DFT results

## tetragonal lead dihydride [P41212, #92]
r²SCAN results
cell volume V (Z = 4): 207.8 Å³
volume per atom: 17.31 Å³

## RbCuAg2Se2 [C2/m]
HISS+SOC results
unit cell volume (Z = 2): 378.5 Å³
volume per atom: 31.54 Å³

## orthorhombic InLa2Te [Imma, #74]
GGA-PBEsol results
unit cell volume: 1066 Å³
number of formula units Z: 8

## ScHfIr2 [P4/mmm]
PET-MAD-S 1.6 (machine-learned potential) results
unit cell volume (4 atoms): 68.77 Å³

## CdGaSbTe [R3m]
PET-OMAD-S (machine-learned potential) results
cell volume V (hexagonal axes): 374.9 Å³
number of formula units Z: 3
volume per atom: 31.24 Å³

## monoclinic Ti3PbO7 [C2/c, #15]
r²SCAN results
volume of the unit cell (88 atoms): 1036 Å³

## AuAlF8 [C2/m]
r2SCAN+rVV10 results
conventional cell volume: 530.8 Å³
number of formula units Z: 4
volume per atom: 13.27 Å³

## rhombohedral Zn2Cd2SSe3 [R3m, #160]
GGA-PBEsol results
unit cell volume (hexagonal axes, 24 atoms): 583.1 Å³

## SiGeN2O [P21]
SevenNet-l3i5 (machine-learned potential) results
unit cell volume (Z = 2): 131.4 Å³
volume per atom: 13.14 Å³

## L12 PtFe3
r²SCAN results
unit cell volume (4 atoms): 52.48 Å³

## trigonal LuTlO2 [P-3m1, #164]
HSE06+D3 results
volume of the conventional unit cell: 128.3 Å³
number of formula units Z: 2

## monoclinic Zn2Ge3O8 [C2/m, #12]
r²SCAN results
cell volume: 269.2 Å³
number of formula units Z: 2
volume per atom: 10.35 Å³

## tetragonal IrUSi3 [I4mm, #107]
LDA results
conventional cell volume: 161.8 Å³
number of atoms in the cell: 10

## cubic AlIrOsHf [F-43m, #216]
GGA-PBEsol results
unit cell volume: 242.8 Å³
number of formula units Z: 4

## FeSi-type ruthenium monosilicide
r²SCAN results
volume of the unit cell (8 atoms): 104.4 Å³

## cubic sodium oxide [Fm-3m, #225]
LDA results
cell volume (Z = 4): 159.7 Å³

## rhombohedral strontium digermanide [R-3m, #166]
r²SCAN results
cell volume V (hexagonal axes, 9 atoms): 239.2 Å³

## orthorhombic Ta2AlScO8 [Imm2, #44]
GGA-PBE results
volume of the conventional unit cell (Z = 2): 273.2 Å³

## monoclinic B4Se5S [P21/c, #14]
HSE06+D3 results
cell volume: 859.6 Å³
number of atoms in the cell: 40
volume per atom: 21.49 Å³

## tetragonal Zn2SiSe4 [I-4, #82]
r2SCAN+rVV10 results
unit cell volume (Z = 2): 320.0 Å³

## orthorhombic NbTaO5 [Pmc21, #26]
PET-OMat-S (machine-learned potential) results
cell volume: 179.7 Å³
number of formula units Z: 2

## Be3Fe4Si3O12Se [P2]
r2SCAN+U results
cell volume V: 564.4 Å³
number of atoms in the cell: 46
volume per atom: 12.27 Å³

## rhombohedral Ga5Cu3V12N4 [R3, #146]
r²SCAN results
volume of the conventional unit cell (hexagonal axes, 72 atoms): 825.8 Å³
volume per atom: 11.47 Å³

## Ca6SnBiN2 [Fm-3m]
AM05 results
unit cell volume (40 atoms): 915.7 Å³